With PBEsol, we obtain for NaInSe2 (C2) a volume of the unit cell (8 atoms) of 208.0 Å³.
With r2SCAN, we obtain for GaZn$_2$Ni$_3$ (P4/mmm) a unit cell volume (6 atoms) of 70.20 Å³ and a volume per atom of 11.70 Å³.
Calculations on W$_2$VCrO$_8$ (C2/m) with r2SCAN+U yield a volume of the conventional unit cell of 259.2 Å³, a number of atoms in the cell of 24 and a volume per atom of 10.80 Å³.
Calculations on Pt$_2$Ca$_3$Sr$_2$ (C2/m) with mBEEF yield a volume of the unit cell of 456.5 Å³ and a number of atoms in the cell of 14.
With PBEsol, we obtain for In$_2$TeO$_6$ (Cmce) a unit cell volume (Z = 4) of 438.2 Å³.
Calculations on ordered BiGaTe$_{1.5}$S$_{1.5}$ (Pm) with r2SCAN+rVV10 yield a unit-cell volume of 268.6 Å³ and a number of atoms in the cell of 10.
Calculations on As$_2$SSeBr$_2$ (P2$_1$/m) with PBE+D3(BJ) yield a unit-cell volume of 293.4 Å³ and a number of atoms in the cell of 12.
Calculations on Ca4Ti3O10 (I4/mmm) with PBE yield a unit cell volume of 411.4 Å³ and a number of formula units Z of 2.
With PBEsol, we obtain for Fe$_2$MoB$_4$ (Immm) a unit cell volume of 113.5 Å³ and a number of formula units Z of 2.
With vdW-DF-cx, we obtain for GePb4C (P3m1) a volume of the unit cell (6 atoms) of 164.3 Å³.
With r2SCAN, we obtain for Y$_4$Lu (I4/m) a conventional cell volume (Z = 2) of 323.4 Å³ and a volume per atom of 32.34 Å³.
Calculations on MnAg$_2$GeS$_4$ (I$\bar{4}$) with r2SCAN yield a unit-cell volume (Z = 2) of 353.0 Å³.